First-principles data

La3Pt4Sb4 (space group Immm, orthorhombic) by r2SCAN => unscreened intraband plasma energy 2.42 eV, minimum unscreened ħω_p over polarizations 1.35 eV, lowest-energy plasmon 12.59 eV, solar absorptivity of the opaque material 52 %, visible light transmission (VLT) through a 10 nm film 32 %, hyperbolic window width 0.00 eV
CuAuZn2 (space group I4/mmm) by r2SCAN => unscreened intraband plasma energy 9.27 eV, minimum unscreened ħω_p over polarizations 8.99 eV, lowest-energy plasmon 11.48 eV, plasmonic figure of merit −ε′/ε″ at 633 nm 1.7, solar absorptivity of the opaque material 19 %, visible light transmission (VLT) through a 10 nm film 37 %